First-principles data

We ran DFT-PBEsol on HgCu2SbS4 (space group I-42m) and found that its volume of the conventional unit cell is 343.5 Å³ and its number of atoms in the cell is 16.

We ran DFT (r2SCAN) on the V-Fe compound V13Fe3 (space group Amm2) and found that its volume of the conventional unit cell is 406.1 Å³ and its number of formula units Z is 2.

When CsLa2CuTeS3 (space group Cmcm) is calculated with r2SCAN+rVV10, the volume of the unit cell is 940.8 Å³ and the number of atoms in the cell is 32.

We ran DFT-PBEsol on Sn5SeTe4 (space group R-3m) and found that its cell volume (hexagonal axes, 30 atoms) is 901.9 Å³.

When the strontium ruthenium manganese oxide Sr4RuMnO8 (space group Cmmm) is calculated with PBE+U, the cell volume is 396.2 Å³ and the number of atoms in the cell is 28.

We ran DFT (r2SCAN) on the sodium manganese vanadium selenide Na3Mn3VSe8 (space group R-3m) and found that its cell volume V (hexagonal axes, 45 atoms) is 1003 Å³.

We ran DFT-PBEsol on Ca2MgAsClI2 (space group Pm) and found that its volume of the conventional unit cell is 250.9 Å³ and its number of atoms in the cell is 7.

We ran EAM (force field) on the Ni-Cu-Al compound Ni2Cu4Al (space group R3m) and found that its cell volume V (hexagonal axes) is 254.8 Å³ and its number of formula units Z is 3.

We ran DFT (LDA) on Nb3Co (space group Pm-3n) and found that its cell volume V is 124.1 Å³ and its number of formula units Z is 2.

We ran DFT (LDA) on OCl2 (space group I4_1/amd) and found that its unit cell volume (Z = 8) is 428.1 Å³.

We ran hybrid DFT (HSE06) on AgAlTeSe (space group I2_12_12_1) and found that its cell volume V (Z = 4) is 441.3 Å³.

When the Sc-Ru-Ir-Ga compound Sc2RuIrGa4 (space group Amm2) is calculated with DFT (r2SCAN), the conventional cell volume (16 atoms) is 266.4 Å³.

We ran DFT (r2SCAN) on Ba2HfSbO6 (space group R3m) and found that its cell volume V (hexagonal axes, 60 atoms) is 899.4 Å³ and its volume per atom is 14.99 Å³.

We ran r2SCAN+rVV10 on the iridium tungsten oxide IrWO5 (space group Pnna) and found that its conventional cell volume (Z = 4) is 310.8 Å³.

When the silver mercury bismuth arsenide AgHgBi2As2 (space group Pm) is calculated with hybrid DFT (HSE06), the volume of the unit cell (Z = 1) is 156.5 Å³.

We ran DFT (r2SCAN) on the silver cadmium gallium sulfide AgCd2GaS4 (space group Pm) and found that its conventional cell volume is 190.2 Å³ and its number of formula units Z is 1.

We ran optB86b-vdW on the Pt-Cu compound Pt4Cu (space group I4/m) and found that its unit cell volume (Z = 2) is 147.3 Å³.

When Ca2Mg2SiGe (space group Imma) is calculated with DFT (r2SCAN), the volume of the conventional unit cell is 562.2 Å³ and the number of atoms in the cell is 24.

When the platinum silicide Pt7Si3 (space group Im-3m) is calculated with DFT (r2SCAN), the unit-cell volume (40 atoms) is 607.6 Å³.

We ran rev-vdW-DF2 on Ge2Te3 (space group P-31m) and found that its conventional cell volume (Z = 2) is 322.8 Å³.

We ran r2SCAN+rVV10 on the zirconium titanium sulfide ZrTiS6 (space group Pm) and found that its unit cell volume (8 atoms) is 158.3 Å³ and its volume per atom is 19.79 Å³.

We ran DFT (r2SCAN) on CuIn2Se3I (space group Cm) and found that its unit cell volume (14 atoms) is 406.1 Å³.

When ScAgIn2 (space group Fm-3m) is calculated with DFT (LDA), the volume of the unit cell (16 atoms) is 314.5 Å³.

When Ge4TeS3Se4 (space group P1) is calculated with PET-MAD-S 1.6+D3(BJ) (machine-learned potential), the conventional cell volume (12 atoms) is 326.0 Å³ and the volume per atom is 27.16 Å³.